Simulation summary

Compound  Symmetry  Functional  Calculated bandgap [eV]
Gd2Zr2O7  Fd-3m  HSE06  4.69